First-principles data

trigonal AlIn5P4As2 (P3m1)
functional: PET-MAD-S 1.6 (machine-learned potential)
lowest ω_opt(Γ) (< 0 if imaginary): 28.13 1/cm
directionally averaged lattice thermal conductivity κ_L at 300 K: 13.69 W m⁻¹ K⁻¹
κ_L perpendicular to c at 300 K: 15.90 W m⁻¹ K⁻¹
κ_L,c(300 K): 9.274 W m⁻¹ K⁻¹
isotopically pure lattice thermal conductivity κ_pure at 300 K, averaged over x, y and z: 13.72 W m⁻¹ K⁻¹

rhombohedral Si2Se3 (R-3m), at the lattice parameters of Ge2Se3
functional: DFT (LDA)
lowest ω_opt(Γ) (< 0 if imaginary): 72.18 1/cm

trigonal CdLiRbF6 (P312)
functional: DFT-HSE06
remark: doubtful: a missing or small moment may come from starting with too little spin, or none
lowest ω_opt(Γ) (< 0 if imaginary): -344.9 1/cm

monoclinic zinc molybdate (ZnMoO4) (P2/c), -4.5% biaxial strain in (100), no Poisson relaxation
functional: DFT-r2SCAN
lowest ω_opt(Γ) (< 0 if imaginary): 124.1 1/cm

TaMo5Pt2 (P-4m2)
functional: DFT-PBEsol
lowest ω_opt(Γ) (< 0 if imaginary): 60.07 1/cm

orthorhombic AlGa2P2As (Imm2)
functional: PET-OMAD-S (machine-learned potential)
lowest ω_opt(Γ) (< 0 if imaginary): 88.86 1/cm
directionally averaged lattice thermal conductivity κ_L at 300 K: 32.03 W m⁻¹ K⁻¹
isotopically pure lattice thermal conductivity κ_pure at 300 K, averaged over x, y and z: 32.72 W m⁻¹ K⁻¹

tetragonal Al4Co5Si (P4/mmm)
functional: DFT-PBEsol
lowest ω_opt(Γ) (< 0 if imaginary): 105.8 1/cm

cubic SnCu4In (F-43m)
functional: DFT-PBEsol
lowest ω_opt(Γ) (< 0 if imaginary): 56.46 1/cm

trigonal Pt2TiS2Se4 (P3m1)
functional: r2SCAN+rVV10
lowest ω_opt(Γ) (< 0 if imaginary): 26.23 1/cm

tetragonal Ga4BAs5 (I-4)
functional: DFT-PBEsol
lowest ω_opt(Γ) (< 0 if imaginary): 94.46 1/cm

rhombohedral potassium lanthanum sulfide (KLaS2) (R-3m), under uniaxial strain of -1.5% in the [1-100] direction
functional: PBEsol+D3
lowest ω_opt(Γ) (< 0 if imaginary): 99.85 1/cm

wurtzite magnesium selenide, (10-10) biaxial strain, ε = -1.5%
functional: DFT-PBEsol
lowest ω_opt(Γ) (< 0 if imaginary): 52.38 1/cm

tetragonal Zn4CsP2As (P4/mmm)
functional: DFT-r2SCAN
lowest ω_opt(Γ) (< 0 if imaginary): 38.41 1/cm

cubic Nb2SrBaO6 (Fm-3m)
functional: DFT-PBEsol
lowest ω_opt(Γ) (< 0 if imaginary): 79.58 1/cm

Ni7Ge (Fm-3m), +2.4% biaxial strain in the (001) plane
functional: DFT-r2SCAN
lowest ω_opt(Γ) (< 0 if imaginary): 108.3 1/cm

monoclinic HfLi2BaSe3S (Cm)
functional: DFT-PBEsol
lowest ω_opt(Γ) (< 0 if imaginary): 64.49 1/cm
average ε_∞: 5.581
isotropically averaged refractive index n(λ → ∞): 2.362

SrNiAgZn (R3m)
functional: DFT-r2SCAN
lowest ω_opt(Γ) (< 0 if imaginary): 74.72 1/cm

monoclinic Rb2H2Te (C2/c), +1.6% biaxial strain in (100), no Poisson relaxation
functional: DFT-r2SCAN
lowest ω_opt(Γ) (< 0 if imaginary): -81.53 1/cm
average ε_∞: 3.239
isotropically averaged refractive index n(λ → ∞): 1.800

trigonal TiWSi3C5 (P3m1), under uniaxial strain of -0.8% in the [11-20] direction
functional: DFT-PBEsol
lowest ω_opt(Γ) (< 0 if imaginary): 66.93 1/cm

trigonal Sn3GeS2Se6 (P3m1), (0001) biaxial strain, ε = +0.8%
functional: r2SCAN+D3(BJ)
lowest ω_opt(Γ) (< 0 if imaginary): 15.99 1/cm

tetragonal Cu2AgI4 (P-42m), +2.4% biaxial strain in (001), no Poisson relaxation
functional: PET-MAD-S 1.6 (machine-learned potential)
lowest ω_opt(Γ) (< 0 if imaginary): 42.70 1/cm

orthorhombic Pd3AuW2 (Pmm2), under uniaxial strain of +2.4% in the [001] direction
functional: DFT-HSE06
lowest ω_opt(Γ) (< 0 if imaginary): 73.77 1/cm

CsK2RhCl6 (R-3), at 6 GPa
functional: DFT-HSE06
lowest ω_opt(Γ) (< 0 if imaginary): 33.79 1/cm

Ca2Ti2SnSiO10 (C2)
functional: DFT-r2SCAN
lowest ω_opt(Γ) (< 0 if imaginary): -132.9 1/cm

GaB2P3 (P3m1), -0.8% biaxial strain in the (0001) plane
functional: DFT-r2SCAN
lowest ω_opt(Γ) (< 0 if imaginary): 113.5 1/cm

D019 Mn3Ge, (11-20) biaxial strain, ε = +1.2%
functional: DFT-PBEsol
lowest ω_opt(Γ) (< 0 if imaginary): 126.3 1/cm

orthorhombic NiPt2W (Pmmm)
functional: SOGGA
lowest ω_opt(Γ) (< 0 if imaginary): 102.9 1/cm

tetragonal Ir2NbTaLa (I-4m2)
functional: DFT-PBEsol
lowest ω_opt(Γ) (< 0 if imaginary): 97.77 1/cm

wurtzite indium antimonide, (0001) biaxial strain, ε = -3%
functional: DFT-r2SCAN
lowest ω_opt(Γ) (< 0 if imaginary): 29.35 1/cm
directionally averaged lattice thermal conductivity κ_L at 300 K: 12.57 W m⁻¹ K⁻¹
κ_L perpendicular to c at 300 K: 11.97 W m⁻¹ K⁻¹
κ_L,c(300 K): 13.77 W m⁻¹ K⁻¹
isotopically pure lattice thermal conductivity κ_pure at 300 K, averaged over x, y and z: 12.63 W m⁻¹ K⁻¹
experiment: InSb (F-43m): thermal conductivity 18 W/(m K) (1e+17 carriers per cm³, 273 K, n-type); unstrained InSb (F-43m): thermal conductivity 0.18 W/(cm K) (300 K); unstrained InSb (sphalerite, F-43m): thermal conductivity 16 W/(m K) (300 K)

trigonal Hg2CdSTe2 (P3m1)
functional: PET-OMat-S (machine-learned potential)
lowest ω_opt(Γ) (< 0 if imaginary): 19.09 1/cm
directionally averaged lattice thermal conductivity κ_L at 300 K: 0.694 W m⁻¹ K⁻¹
κ_L perpendicular to c at 300 K: 0.737 W m⁻¹ K⁻¹
κ_L,c(300 K): 0.607 W m⁻¹ K⁻¹
isotopically pure lattice thermal conductivity κ_pure at 300 K, averaged over x, y and z: 0.696 W m⁻¹ K⁻¹

hexagonal boron nitride (BN) (P-6m2), uniaxially strained by +1.5% along [0001], zero transverse strain
functional: DFT (LDA)
lowest ω_opt(Γ) (< 0 if imaginary): 50.28 1/cm

HfZrGe2O8 (Cm), at 5 GPa
functional: DFT-r2SCAN
lowest ω_opt(Γ) (< 0 if imaginary): 89.96 1/cm
average ε_∞: 3.890
isotropically averaged refractive index n(λ → ∞): 1.972